Calculated properties

[DFT (r2SCAN)] CaRh6Sn6 (space group Immm): avg. Bader charge (Ca) = 1.36 e, avg. Bader charge (Rh) = -0.64 e, avg. Bader charge (Sn) = 0.41 e
[DFT (r2SCAN)] Cl₃NNd₂ (space group Pbcn): avg. Bader charge (Nd) = 2.04 e, avg. Bader charge (N) = -1.73 e, avg. Bader charge (Cl) = -0.79 e
[DFT (r2SCAN)] FeMn₆Ru (space group Cmmm): avg. Bader charge (Mn) = 0.23 e, avg. Bader charge (Fe) = -0.31 e, avg. Bader charge (Ru) = -1.09 e
[r2SCAN+rVV10] Br₅GeIn₂Li (space group Cmc2₁): avg. Bader charge (Li) = 0.89 e, avg. Bader charge (In) = 0.74 e, avg. Bader charge (Ge) = 0.99 e, avg. Bader charge (Br) = -0.68 e
[DFT (r2SCAN)] Ni₄Pd₂Pt₃ (space group C2/m): avg. Bader charge (Ni) = 0.33 e, avg. Bader charge (Pd) = -0.14 e, avg. Bader charge (Pt) = -0.35 e
[DFT (r2SCAN)] HfZr3Ag2 (space group P4mm): avg. Bader charge (Ag) = -1.20 e
[DFT (r2SCAN)] Ti6NiCu (space group I4/mmm): avg. Bader charge (Ti) = 0.44 e, avg. Bader charge (Ni) = -1.41 e, avg. Bader charge (Cu) = -1.22 e
[DFT (r2SCAN)] Si₂V₂Y (space group I4/mmm): avg. Bader charge (Y) = 1.66 e, avg. Bader charge (V) = 0.65 e, avg. Bader charge (Si) = -1.48 e
[DFT (r2SCAN)] Mg₄Pd₂Y (space group P4₂/mnm): avg. Bader charge (Y) = 1.68 e, avg. Bader charge (Mg) = 1.27 e, avg. Bader charge (Pd) = -3.37 e
[DFT (r2SCAN)] Al₅CaNi₂ (space group Immm): avg. Bader charge (Ca) = 1.39 e, avg. Bader charge (Ni) = -3.67 e, avg. Bader charge (Al) = 1.19 e